| crystal | space group | method | net moment per formula unit [μB] |
|---|---|---|---|
| Na2CeAcTe4 | P2/m | r2SCAN+rVV10 | 0.00 |